First-principles data

crystal & symmetry & system & method & remark & result \\
\hline
C$_{14}$H$_{15}$N$_5$S & P$\bar{1}$, no. 2 & - & DFT-HSE06 & - & calculated least direct gap 2.30 eV; calculated band gap with spin-orbit coupling 2.20 eV \\
calcium zinc oxysulfide (CaZnOS) & P6$_3$mc, no. 186 & - & r²SCAN+D3(BJ) & - & volume 17.0 Å³/atom \\
chalcopyrite cadmium germanium arsenide & I$\bar{4}$2d, no. 122 & n-type carriers & r²SCAN+SOC & The undoped crystal's own electrons and holes change the coefficient by 10 μV/K or more up to 10¹⁸ per cm³ at 600 K and up to 10¹⁸ at 900 K, and the second set's often at heavier doping and lower temperature too. Those values hang on the gap, and on giving electrons and holes the same relaxation time. r2SCAN usually makes a gap too narrow. HSE06 gives these bands a gap of 0.52 eV & highest power factor over relaxation time (with a coefficient of at least 100 microvolt per K, 600 K) 1.6 ×10¹⁰ W/(m K² s); highest power factor over relaxation time (with a coefficient of at least 100 microvolt per K, 900 K) 3.4 ×10¹⁰ W/(m K² s) \\
ditellurium pentoxide (Te$_2$O$_5$) & P2$_1$, no. 4 & - & DFT-r2SCAN & - & largest Pockels coefficient 7.44 pm/V; largest n3r 71.7 pm/V; largest n3r over the permittivity along the field 4.36 pm/V \\
Ru$_4$NiPdAl$_4$ & Amm2, no. 38 & - & MS-PBEl & - & density of states within about 0.2 eV of the Fermi level 1.017 states/eV per atom \\
Y$_2$GaSn$_2$ & C2/m, no. 12 & - & DFT-HSE06 & - & calculated band gap 0.00 eV \\
MgHgZn$_2$S$_4$ & I$\bar{4}$2m, no. 121 & - & DFT-r2SCAN & - & electron density of states mass 0.21 m_e; effective density of conduction states at 300 K 2.5e+18 per cm³; distance to the next conduction band 1.81 eV; hole mass 0.90 m_e; hole density of states mass 2.0 m_e; effective density of valence states at 300 K 7.2e+19 per cm³ \\
C$_{16}$H$_{11}$OCl & P1, no. 1 & - & r²SCAN+rVV10 & - & elastic constant (C24) -1.6 GPa; elastic constant (C25) 1.0 GPa; elastic constant (C26) 2.1 GPa; elastic constant (C34) -4.1 GPa; elastic constant (C35) 4.4 GPa; elastic constant (C36) -1.0 GPa \\
Ga0.75Sc0.25TaO4 & P2/c & random alloy & DFT-HSE06 & - & gaps to the conduction edge at other points (near k = (0.29, 0.49, 0.35)) 5.45 eV; gaps to the conduction edge at other points (near k = (0.12, 0, 0.36)) 5.46 eV; gaps to the conduction edge at other points (zone-boundary point k = (0, 0.5, 0)) 5.62 eV; gaps to the conduction edge at other points (near k = (0.36, 0, −0.39)) 5.68 eV; gaps to the conduction edge at other points (near k = (0.05, 0.5, 0.34)) 5.69 eV \\
ScCoRhSn & F-43m & - & DFT-r2SCAN & - & sizes of spin moments (with spin-orbit coupling, Co) 1.53 μB \\
BaAg2SnSe4 & I222 & Sn on Ba's site, in the growth that favours it most & r²SCAN+rVV10 with HSE06 band edges & further charges may be stable & formation energy with Fermi level at valence band top (charge 0) 0.77 eV \\
Hf$_3$SnO$_8$ & P1, no. 1 & - & DFT-r2SCAN & - & formation energy -3.29 eV/atom \\
Ag$_3$NbS$_4$ & P$\bar{4}$3m, no. 215 & Vac$_\text{S}$, Δμ at the growth limit of lowest defect ΔH$_f$ & r²SCAN+rVV10 with HSE06 band edges & further charges may be stable & formation energy with Fermi level at valence band top (charge +1) 2.36 eV; formation energy with Fermi level at valence band top (charge 0) 2.20 eV; formation energy with Fermi level at valence band top (charge -1) 4.51 eV; formation energy with Fermi level at valence band top (charge -2) 7.51 eV \\
CrSbO$_5$ & C2/c, no. 15 & temperature: 300 K & r²SCAN+U & - & frequency below which heat is carried (50%) 63 cm-1; frequency below which heat is carried (90%) 150 cm-1 \\
InCrBr$_3$ & P2$_1$/c, no. 14 & - & r²SCAN+U+rVV10 & - & hole mass (at 9° from [10−1]) 4.5 m_e; hole mass (at 32° from the normal to the bc plane) 9.2 m_e; hole mass (along b) 12 m_e \\
B27-titanium monoboride & - & (102) surface plane & DFT-r2SCAN & - & work function 4.20 eV \\